Within r²SCAN+rVV10, SbSe2 [C2/m] is found to have a mean vibrational wavenumber of the Sb sublattice of 101 cm^-1 and a mean vibrational wavenumber of the Se sublattice of 132 cm^-1. Within r2SCAN meta-GGA, Rb$_{2}$Pd$_{3}$S$_{4}$ [Fmmm] is found to have a mean vibrational wavenumber of the Rb sublattice of 61 cm^-1, a mean vibrational wavenumber of the Pd sublattice of 149 cm^-1 and a mean vibrational wavenumber of the S sublattice of 249 cm^-1. Within r²SCAN+rVV10, Cu$_{2}$ZnSnTe$_{3}$Se [Cm] is found to have a mean vibrational wavenumber of the Cu sublattice of 126 cm^-1, a mean vibrational wavenumber of the Zn sublattice of 136 cm^-1, a mean vibrational wavenumber of the Sn sublattice of 130 cm^-1, a mean vibrational wavenumber of the Te sublattice of 117 cm^-1 and a mean vibrational wavenumber of the Se sublattice of 152 cm^-1. In$_{6}$S$_{7}$ [P2$_{1}$/m] was studied in r2SCAN meta-GGA, where its mean vibrational wavenumber of the In sublattice equals 102 cm^-1 and its mean vibrational wavenumber of the S sublattice equals 222 cm^-1. Within r2SCAN meta-GGA, MgCd$_{2}$S$_{3}$ [Cmc2$_{1}$] is found to have a mean vibrational wavenumber of the Mg sublattice of 259 cm^-1, a mean vibrational wavenumber of the Cd sublattice of 98 cm^-1 and a mean vibrational wavenumber of the S sublattice of 244 cm^-1. Within r2SCAN meta-GGA, MgPtSc$_{2}$O$_{6}$ [R$\bar{3}$] is found to have a mean vibrational wavenumber of the Mg sublattice of 327 cm^-1, a mean vibrational wavenumber of the Pt sublattice of 200 cm^-1, a mean vibrational wavenumber of the Sc sublattice of 280 cm^-1 and a mean vibrational wavenumber of the O sublattice of 462 cm^-1. Ba6Mg7F26 [Immm] was studied in r2SCAN meta-GGA, where its mean vibrational wavenumber of the Ba sublattice equals 100 cm^-1, its mean vibrational wavenumber of the Mg sublattice equals 359 cm^-1 and its mean vibrational wavenumber of the F sublattice equals 271 cm^-1. Within r2SCAN meta-GGA, Cs$_{3}$NaCr$_{2}$O$_{8}$ [P$\bar{3}$m1] is found to have a mean vibrational wavenumber of the Cs sublattice of 66 cm^-1, a mean vibrational wavenumber of the Na sublattice of 142 cm^-1, a mean vibrational wavenumber of the Cr sublattice of 442 cm^-1 and a mean vibrational wavenumber of the O sublattice of 408 cm^-1. ScPO$_{4}$ [P6$_{3}$mc] was studied in r2SCAN meta-GGA, where its mean vibrational wavenumber of the Sc sublattice equals 329 cm^-1, its mean vibrational wavenumber of the P sublattice equals 657 cm^-1 and its mean vibrational wavenumber of the O sublattice equals 471 cm^-1. Ba$_{2}$ZrTe$_{2}$S$_{2}$ [I4/mmm] was studied in r²SCAN+rVV10, where its mean vibrational wavenumber of the Ba sublattice equals 76 cm^-1, its mean vibrational wavenumber of the Zr sublattice equals 154 cm^-1, its mean vibrational wavenumber of the Te sublattice equals 87 cm^-1 and its mean vibrational wavenumber of the S sublattice equals 214 cm^-1. Within r2SCAN meta-GGA, MgB$_{2}$C$_{2}$ [Cmce] is found to have a mean vibrational wavenumber of the Mg sublattice of 272 cm^-1, a mean vibrational wavenumber of the B sublattice of 795 cm^-1 and a mean vibrational wavenumber of the C sublattice of 732 cm^-1. Within r2SCAN meta-GGA, CoSn-type NiIn is found to have a mean vibrational wavenumber of the Ni sublattice of 185 cm^-1 and a mean vibrational wavenumber of the In sublattice of 123 cm^-1. Within r²SCAN+rVV10, Lu$_{2}$Se$_{3}$ [Fddd] is found to have a mean vibrational wavenumber of the Lu sublattice of 103 cm^-1 and a mean vibrational wavenumber of the Se sublattice of 148 cm^-1. SrGa4O7 [C2/c] was studied in r2SCAN meta-GGA, where its mean vibrational wavenumber of the Sr sublattice equals 135 cm^-1, its mean vibrational wavenumber of the Ga sublattice equals 253 cm^-1 and its mean vibrational wavenumber of the O sublattice equals 461 cm^-1. Li$_{4}$(O$_{2}$)$_{9}$ [P2$_{1}$/c] was studied in r2SCAN meta-GGA, where its mean phonon frequency equals 338 cm^-1, its T$_{D}$ derived from the average phonon frequency equals 649 K, its largest frequency gap in the phonon band structure equals 656 cm^-1, its zero-point energy correction equals 62.9 meV per atom and its specific heat at constant volume at 298 K equals 1.39 kJ/(kg K). Cs$_{2}$LiVO$_{4}$ [Cmc2$_{1}$] was studied in r2SCAN meta-GGA, where its mean vibrational wavenumber of the Cs sublattice equals 65 cm^-1, its mean vibrational wavenumber of the Li sublattice equals 419 cm^-1, its mean vibrational wavenumber of the V sublattice equals 417 cm^-1 and its mean vibrational wavenumber of the O sublattice equals 393 cm^-1.